{"compound": "Ba5Sn2", "space_group": "Ibam", "method": "r²SCAN", "mean Bader charge (Ba) [e]": 0.88, "mean Bader charge (Sn) [e]": -2.21}
{"compound": "cubic InP (110) covered by sulvanite-type Cu3TaTe4 (110)", "method": "r2SCAN+rVV10", "work of separation [J/m²]": 0.770, "shortest distance across [Å]": 2.21}